At the r²SCAN level, YIn3 on Ga2AsSb(001) shows an interface energy of 0.08 J/m².